Compound & Space group & System & Method & Remark & Result & experiment \\
\hline
Fe3GaN & R-3m & - & r²SCAN+DMFT at 600 K with a fixed double counting, paramagnetic, with an assumed rate for phonons & - & electrical resistivity at 600 K from dynamical mean-field theory 138 μΩ cm; Seebeck coefficient S at T = 600 K from dynamical mean-field theory 1.1 μV K⁻¹ & - \\
K$_{2}$TiO$_{3}$ (potassium metatitanate) & Cmcm & substitutional Nb impurity at the Ti site (Nb$_{Ti}$) & r²SCAN with HSE06 band edges & further charges may be stable & no-phonon line energy for hole trapping by the defect in charge state 0 3.98 eV; reorganization energy for hole capture by the q = 0 defect 0.98 eV; avg. phonon energy (h⁺ capture at q = 0) 77 meV; lower-bound Huang-Rhys factor for capture of a hole by the defect with charge 0 12.7; peak photon energy emitted if hole capture by the 0 charge state is radiative 3.00 eV & - \\
Fr2Li3I4Br & C2/m & - & PBEsol & - & highest Γ-point phonon frequency of the simulation cell 316.5 1/cm; mixing enthalpy with respect to C2/m Fr$_{2}$Li$_{3}$I$_{5}$ and C2/m Fr$_{2}$Li$_{3}$Br$_{5}$ -6.863 meV atom⁻¹; hole eff. mass (directional harmonic avg.) 0.976 m_0 & - \\
Au3NbTe2Se2 & Cmm2 & - & r²SCAN+rVV10 and r²SCAN & signs depend on the cell's orientation & piezoelectric charge coefficient d15 -10.4 pC/N; piezoelectric charge coefficient d24 11.7 pC/N; piezoelectric charge coefficient d31 -2.9 pC/N; piezoelectric charge coefficient d32 3.3 pC/N; piezoelectric charge coefficient d33 0.3 pC/N & - \\
a-S$_{0.47}$Ge$_{0.29}$As$_{0.24}$ & - & - & HSE06 & a learned potential made the glass & calculated bandgap without tail states 2.29 eV & - \\
Sc$_{2}$CrFe$_{3}$ & P6$_{3}$/mmc & - & r2SCAN & - & Bader partial charge averaged over Sc sites 1.43 e; Bader partial charge averaged over Cr sites -0.20 e; Bader partial charge averaged over Fe sites -0.89 e & - \\
Mn(AsF$_{6}$)$_{2}$ (manganese(II) hexafluoroarsenate) & R$\bar{3}$ & - & r²SCAN+U+rVV10 & the magnetic order is undecided & largest atomic magnetic moment 4.29 μ_B; magnetic polarization J 0.00 T; magnetic energy difference ΔE = E$_{other}$ − E$_{FM}$ (lowest-energy other order) -1 meV per magnetic atom & - \\
WRuPt$_{4}$ & C2/m & - & r2SCAN & - & principal EFG component V$_{zz}$ at the W site 4.84 ×10²¹ V/m²; quadrupole asymmetry parameter for tungsten 0.73; principal EFG component V$_{zz}$ at the Ru site -2.40 ×10²¹ V/m²; absolute value of eQV_zz/h at the ruthenium nucleus 26.6 MHz; frequency of the uppermost Ru NQR line 7.55 MHz & - \\
Bi2O3 & P21/c & - & r2SCAN & - & energy above the convex hull 10 meV atom⁻¹; atomization energy per atom 3.89 eV atom⁻¹; crystal density 9.17 g/cm3; formation energy E$_{f}$ calculated with spin–orbit coupling (SOC) -1.106 eV atom⁻¹ & Bi2O3 (monoclinic, P21/c): cohesive energy 3.573 eV per atom (0 K), formation enthalpy -574 kJ/mol (298 K); Bi2O3 (α (bismite), P21/c): density 9.371 g/cm³ (298 K, X-ray density) \\
TiMnRuSn & I$\bar{4}$m2 & - & r2SCAN & - & highest spin moment in any atom-centred sphere 3.70 μ_B & - \\
fibrous red elemental phosphorus & P$\bar{1}$ & substitutional Si dopant (Si$_{P}$), site 2i at 0.08 0.42 0.07 & DD-RSH-CAM & - & donor level (0/+) above E$_{v}$ 0.99 eV; donor level (0/+) below E$_{c}$ 1.51 eV; acceptor level (-/0) above E$_{v}$ 1.37 eV; acceptor level (-/0) below E$_{c}$ 1.13 eV & - \\
SrHOI & P6$_{3}$mc & - & PBEsol & - & bulk modulus 34 GPa & - \\